First-principles data

At the r2SCAN level, Sc2IrPtIn4 intermetallic (No. 38) (remark: metallic, and in good metals electrons carry most of the heat) shows a Pugh ratio (K/G) of 2.80, a P-wave velocity VP of 3.94 km s⁻¹, a S-wave velocity VS of 1.94 km s⁻¹, an average elastic wave velocity vm of 2.18 km s⁻¹, a θD of 237 K and a minimum lattice thermal conductivity of 0.58 W/mK.